Calculated properties

r2SCAN+rVV10 gives Gd2CBr2 [P-3m1] a hole mass (in the ab plane) of 0.93 m_e and a hole mass (along c) of 14 m_e.
r2SCAN+rVV10 gives Cs$_{2}$PbNb$_{6}$Cl$_{18}$ [R-3] a hole mass (in the ab plane) of 14 m_e and a hole mass (along c) of 5.1 m_e.
r2SCAN meta-GGA gives BaGd2ZnO5 [Pnma] a hole mass (along b) of 0.63 m_e, a hole mass (along a) of 1.0 m_e and a hole mass (along c) of 12 m_e.
r2SCAN+rVV10 predicts that C$_{9}$H$_{10}$N$_{2}$O$_{4}$S [P2$_{1}$] has a hole mass (along b) of 1.1 m_e and a hole mass (along a) of 7.9 m_e.
r2SCAN+U predicts that Ni$_{2}$Fe$_{3}$P$_{6}$TeO$_{24}$ [R3] has a hole mass (in the ab plane) of 7.8 m_e and a hole mass (along c) of 12 m_e.
r2SCAN+U+rVV10 predicts that C$_{3}$H$_{4}$FeO$_{5}$ [Pc] has a hole mass (along c) of 20 m_e.
r2SCAN meta-GGA gives AgBi$_{4}$F$_{13}$ [I-4] a hole mass (along c) of 16 m_e.
r2SCAN meta-GGA predicts that Ca2V2O7 [C2/m] has a hole mass (at 33° from a) of 3.0 m_e, a hole mass (along b) of 6.5 m_e and a hole mass (at 33° from the normal to the ab plane) of 6.9 m_e.
r2SCAN+U+rVV10 gives NaTlWCl6 [P-31c] a hole mass (in the ab plane) of 3.7 m_e and a hole mass (along c) of 6.7 m_e.
r2SCAN+rVV10 gives C$_{3}$H$_{3}$F$_{3}$NNaO$_{3}$S [Pnma] a hole mass (along c) of 3.1 m_e and a hole mass (along b) of 11 m_e.
r2SCAN+rVV10 gives SnSeS [Pmn2$_{1}$] a hole mass (along a) of 0.21 m_e, a hole mass (along c) of 1.6 m_e and a hole mass (along b) of 15 m_e.
r2SCAN+rVV10 gives K$_{2}$Dy$_{2}$NpSe$_{6}$ [C2/m] a hole mass (along a) of 2.7 m_e and a hole mass (along b) of 8.5 m_e.